DFT results

With PET-OMat-S+D3(BJ) (machine-learned potential), we obtain for InGaSSe2 in R3m, #160 a volume of the conventional unit cell (hexagonal axes) of 365.1 Å³ and a number of atoms in the cell of 15.
Calculations on Pb2InGaTe5 (lead indium gallium telluride) in Cm, #8 with r2SCAN+rVV10 yield a volume of the conventional unit cell (18 atoms) of 653.6 Å³.
Calculations on Cs2PdO2 in Cmc21 with HSE06 yield a volume of the conventional unit cell (20 atoms) of 416.3 Å³.
Calculations on copper gallium sulfide in R3m, #160 with PET-OMat-S (machine-learned potential) yield a volume of the conventional unit cell (hexagonal axes, Z = 3) of 212.8 Å³.
Calculations on FeSI in I212121, #24 with r2SCAN+rVV10 yield a volume of the conventional unit cell (Z = 4) of 354.1 Å³ and a volume per atom of 29.51 Å³.
With rigid-ion Morse (force field), we obtain for Sr2ZrTiO6 (strontium zirconium titanium oxide) in I4/m, #87 a volume of the conventional unit cell (20 atoms) of 262.0 Å³ and a volume per atom of 13.10 Å³.
Calculations on Al in P6/mmm with rSCAN yield a volume of the conventional unit cell (1 atom) of 18.37 Å³.
Calculations on Bi2S2Te in I4/mmm, #139 with HISS yield a volume of the conventional unit cell (10 atoms) of 270.7 Å³.
With r2SCAN, we obtain for the Mn-Fe-Hg compound MnFe6Hg in P4/nmm, #129 a volume of the conventional unit cell of 214.1 Å³ and a number of formula units Z of 2.
With HSE06, we obtain for chalcopyrite cadmium silicon arsenide in I-42d, #122 a volume of the conventional unit cell of 383.5 Å³ and a number of atoms in the cell of 16.
With PET-OMAD-S (machine-learned potential), we obtain for Cu3Se2 (copper selenide) in P4mm, #99 a volume of the conventional unit cell (5 atoms) of 80.49 Å³.
With r2SCAN-L, we obtain for the Ba-Pt-Ag-Cd compound Ba2Pt3Ag6Cd8 in R-3m, #166 a volume of the conventional unit cell (hexagonal axes) of 1247 Å³ and a number of formula units Z of 3.
Calculations on InGa2AlSb4 (indium gallium aluminum antimonide) in R3m, #160 with LDA yield a volume of the conventional unit cell (hexagonal axes, 24 atoms) of 705.6 Å³ and a volume per atom of 29.40 Å³.
Calculations on Ti2Al2CN in Imm2 with PET-MAD-S 1.6 (machine-learned potential) yield a volume of the conventional unit cell of 146.2 Å³ and a number of formula units Z of 2.
Calculations on Pb2Zn2Se2TeS in P3m1 with optB88-vdW yield a volume of the conventional unit cell of 251.3 Å³ and a number of formula units Z of 1.
Calculations on LaCuSi (lanthanum copper silicide) in P63/mmc, #194 with PET-MAD-S 1.6 (machine-learned potential) yield a volume of the conventional unit cell of 128.9 Å³ and a number of atoms in the cell of 6.
Calculations on ordered In0.75Al0.25N in C2/m, #12 with GFN1-xTB (tight binding) yield a volume of the conventional unit cell (32 atoms) of 426.0 Å³ and a volume per atom of 13.31 Å³.
Calculations on CaCN2 in P63/mmc with PBEsol yield a volume of the conventional unit cell (8 atoms) of 114.2 Å³.
With MACE-MPA-0 (machine-learned potential), we obtain for YScGa2N4 in C2/m a volume of the conventional unit cell (Z = 2) of 192.4 Å³.
Calculations on Cu3Sn2S2 in R-3m with HSE06 yield a volume of the conventional unit cell (hexagonal axes) of 375.1 Å³ and a number of formula units Z of 3.
With r2SCANh, we obtain for Ag16Cu8SbP7S32 in I-4, #82 a volume of the conventional unit cell of 2595 Å³, a number of atoms in the cell of 128 and a volume per atom of 20.27 Å³.
Calculations on Zr3MoN6 (zirconium molybdenum nitride) in P42/nnm, #134 with r2SCAN yield a volume of the conventional unit cell (Z = 2) of 274.8 Å³ and a volume per atom of 13.74 Å³.
With r2SCAN, we obtain for CsKRhF6 (cesium potassium rhodium fluoride) in P3m1, #156 a volume of the conventional unit cell (Z = 1) of 151.9 Å³ and a volume per atom of 16.88 Å³.
Calculations on the Sn-Cu-In compound Sn2CuIn in P4/mmm, #123 with HSE06 yield a volume of the conventional unit cell of 92.34 Å³ and a number of formula units Z of 1.
Calculations on Pt3S2Se4 in C2/m with PBE+D3(BJ) yield a volume of the conventional unit cell of 343.2 Å³ and a number of formula units Z of 2.
With BEEF-vdW, we obtain for Cs2AgAuTe2 (cesium silver gold telluride) in P-6m2, #187 a volume of the conventional unit cell (6 atoms) of 239.4 Å³.
Calculations on silica in C2/c, #15 with LDA yield a volume of the conventional unit cell of 307.0 Å³, a number of formula units Z of 8 and a volume per atom of 12.79 Å³.
Calculations on K3In7Cl10 (potassium indium chloride) in P1, #1 with r2SCAN+rVV10 yield a volume of the conventional unit cell (20 atoms) of 638.0 Å³.
Calculations on Nb3MoN4 (niobium molybdenum nitride) in P-6m2, #187 with PBEsol yield a volume of the conventional unit cell (Z = 1) of 82.12 Å³.
With r2SCAN, we obtain for CsK3Cd2H8 (cesium potassium cadmium hydride) in P-3m1, #164 a volume of the conventional unit cell of 310.7 Å³ and a number of atoms in the cell of 14.
Calculations on Sn3As2S6 in P-3, #147 with r2SCAN yield a volume of the conventional unit cell of 281.5 Å³ and a number of atoms in the cell of 11.
With r2SCAN, we obtain for CuPt-type InGaP2 a volume of the conventional unit cell (hexagonal axes) of 275.5 Å³ and a number of formula units Z of 3.